Calculated properties

Task: estimate the SevenNet-l3i5 (machine-learned potential) result for Al6N5As [R3].
Answer: unit cell volume (hexagonal axes, 36 atoms) 440.2 Å³

Task: estimate the r²SCAN result for InCa<sub>2</sub> [Pnma].
Answer: unit cell volume (12 atoms) 385.2 Å³ and volume per atom 32.10 Å³